With PBEsol, harmonic, we obtain for Al4AuPd (I4_1/amd) a ratio of the lowest phonon gap's upper edge to its lower (1 if there is no gap) by PBEsol of 1.28, a zero-point energy by PBEsol of 37.9 meV per atom and a vibrational entropy at 298 K by PBEsol of 177.0 J/(mol K). Calculations on AlN4SbZn2 (I-4) (element: Sb) with PBEsol, harmonic yield a ratio of the lowest phonon gap's upper edge to its lower (1 if there is no gap) by PBEsol of 1.29, a zero-point energy by PBEsol of 73.8 meV per atom, a vibrational entropy at 298 K by PBEsol of 142.4 J/(mol K), a mean frequency of Sb's vibrations by PBEsol of 206 cm⁻¹, a mean force constant of Sb by PBEsol of 464 N/m and a root-mean-square displacement of Sb along one axis at 0 K by PBEsol of 0.0305 Å. With PBEsol, harmonic, we obtain for TiTcB4 (Immm) a ratio of the lowest phonon gap's upper edge to its lower (1 if there is no gap) by PBEsol of 1.22, a zero-point energy by PBEsol of 92.2 meV per atom, a vibrational entropy at 298 K by PBEsol of 79.2 J/(mol K) and a harmonic heat capacity at 298 K by PBEsol of 94.8 J/(mol K). Calculations on double perovskite Ba2DyO6Ta (I4/m) with PBEsol, harmonic yield a ratio of the lowest phonon gap's upper edge to its lower (1 if there is no gap) by PBEsol of 1.23, a zero-point energy by PBEsol of 50.4 meV per atom and a vibrational entropy at 298 K by PBEsol of 274 J/(mol K). With PBEsol, harmonic, we obtain for AsNdZr (P4/nmm) a ratio of the lowest phonon gap's upper edge to its lower (1 if there is no gap) by PBEsol of 1, a zero-point energy by PBEsol of 26.4 meV per atom, a vibrational entropy at 298 K by PBEsol of 109.8 J/(mol K) and a harmonic heat capacity at 298 K by PBEsol of 71.7 J/(mol K). With PBEsol, harmonic, we obtain for K2C2O4 (Pbam) (element: K) a ratio of the lowest phonon gap's upper edge to its lower (1 if there is no gap) by PBEsol of 1.46, a zero-point energy by PBEsol of 91.1 meV per atom, a vibrational entropy at 298 K by PBEsol of 189.6 J/(mol K), a harmonic heat capacity at 298 K by PBEsol of 136.8 J/(mol K), a mean frequency of K's vibrations by PBEsol of 121 cm⁻¹ and a root-mean-square displacement of K along one axis at 298 K by PBEsol of 0.143 Å. Calculations on Cl3CsSc (P6_3/mmc) with PBEsol, harmonic yield a ratio of the lowest phonon gap's upper edge to its lower (1 if there is no gap) by PBEsol of 1, a zero-point energy by PBEsol of 26.6 meV per atom, a vibrational entropy at 298 K by PBEsol of 202.5 J/(mol K) and a harmonic heat capacity at 298 K by PBEsol of 118.5 J/(mol K). Calculations on beta′-AgMg with PBEsol, harmonic yield a ratio of the lowest phonon gap's upper edge to its lower (1 if there is no gap) by PBEsol of 1.89, a zero-point energy by PBEsol of 28.0 meV per atom, a vibrational entropy at 298 K by PBEsol of 75.6 J/(mol K) and a harmonic heat capacity at 298 K by PBEsol of 47.2 J/(mol K). In the lab, it shows a heat capacity of 48.8 J/(mol K) (290 to 373 K). With PBEsol, harmonic, we obtain for SrCo2Ge2 (I4/mmm) (element: Ge) a ratio of the lowest phonon gap's upper edge to its lower (1 if there is no gap) by PBEsol of 1, a zero-point energy by PBEsol of 34.7 meV per atom, a vibrational entropy at 298 K by PBEsol of 154.5 J/(mol K), a harmonic heat capacity at 298 K by PBEsol of 115.5 J/(mol K), a mean frequency of Ge's vibrations by PBEsol of 187 cm⁻¹ and a root-mean-square displacement of Ge along one axis at 298 K by PBEsol of 0.078 Å. Calculations on ZrAs (Fm-3m) with PBEsol, harmonic yield a ratio of the lowest phonon gap's upper edge to its lower (1 if there is no gap) by PBEsol of 1.41, a zero-point energy by PBEsol of 30.3 meV per atom, a vibrational entropy at 298 K by PBEsol of 68.4 J/(mol K) and a harmonic heat capacity at 298 K by PBEsol of 47.0 J/(mol K). With PBEsol, harmonic, we obtain for AcBr6La (P-6) a ratio of the lowest phonon gap's upper edge to its lower (1 if there is no gap) by PBEsol of 1, a zero-point energy by PBEsol of 19.0 meV per atom and a vibrational entropy at 298 K by PBEsol of 356.8 J/(mol K). Calculations on CsF4La (P4/mmm) with PBEsol, harmonic yield a ratio of the lowest phonon gap's upper edge to its lower (1 if there is no gap) by PBEsol of 1, a zero-point energy by PBEsol of 35.3 meV per atom, a vibrational entropy at 298 K by PBEsol of 192.6 J/(mol K) and a harmonic heat capacity at 298 K by PBEsol of 138.0 J/(mol K).